Calculated properties

[DFT (PBEsol)] rhombohedral Sc4RhPt2Ga (R-3m): formation energy = -1.0 eV per atom
[r2SCAN meta-GGA] tetragonal ScNi9Sb2 (P4/mmm): formation energy = -0.2 eV per atom
[RPBE] orthorhombic Ba5In4Te4S7 (Imm2): formation energy = -1.3 eV per atom
[PET-MAD-S 1.6 (machine-learned potential)] orthorhombic Nb2AlSn3 (Fdd2): formation energy = 0.0 eV per atom
[RPA@r²SCAN] ZrW2TaC4 (C2/m) (remark: doubtful: the cell's symmetry or starting geometry may have kept it from a lower structure): formation energy = -0.4 eV per atom
[r2SCAN meta-GGA] tetragonal YbRu2Si2 (I4/mmm): formation energy = -0.9 eV per atom
[DFT (PBEsol)] Na2BrCl (Cmmm): formation energy = -1.7 eV per atom
[optPBE-vdW] TiNbCo2Cu (Ama2) (remark: doubtful: it includes the strain energy of another functional's geometry): formation energy = -0.2 eV per atom
[DFT (PBEsol)] orthorhombic BaV2O6 (C222): formation energy = -2.7 eV per atom [measured: formation enthalpy -2282 kJ/mol (298 K)]
[PBE0] B1 TaC: formation energy = -0.7 eV per atom [measured: formation enthalpy -146.4 kJ/mol, or -0.7587 eV/atom (single crystal, 298 K)]
[r2SCAN meta-GGA] tetragonal Sc3MgPt2 (P4/mmm): formation energy = -0.9 eV per atom
[r²SCAN+rVV10] triclinic InSnSe3 (P-1): formation energy = -0.5 eV per atom
[r2SCAN meta-GGA] rhombohedral Sr2HfPbO6 (R3) (remark: doubtful): formation energy = -2.8 eV per atom
[r2SCAN meta-GGA] tetragonal Au2ZnSnS4 (I-42m): formation energy = -0.3 eV per atom
[AM05] tetragonal La3FeSn (P4mm): formation energy = -0.3 eV per atom
[MACE-MPA-0 (machine-learned potential)] monoclinic GaBAl3O8 (Cm): formation energy = -2.6 eV per atom
[r2SCAN meta-GGA] orthorhombic Pd2Co5NiGe4 (Fmm2) (remark: doubtful): formation energy = -0.1 eV per atom
[r2SCAN meta-GGA] hexagonal WRu3 (P63/mmc): formation energy = -0.1 eV per atom
[r²SCAN+U+rVV10] triclinic KCu2TcBr8 (P-1): formation energy = -0.7 eV per atom
[r²SCAN-L] tetragonal CsLi2TeCl (I4mm): formation energy = -1.5 eV per atom
[r2SCAN meta-GGA] tetragonal Nb2CrMn (P4/mmm): formation energy = 0.1 eV per atom
[r2SCAN meta-GGA] tetragonal Ba2CaPt2 (P4/mbm): formation energy = -0.8 eV per atom
[r2SCAN meta-GGA] orthorhombic CoPd (Cmmm): formation energy = 0.1 eV per atom
[HSE06 hybrid DFT] monoclinic IrRhGe2 (P21/c), 2/2 superlattice: formation energy = -0.6 eV per atom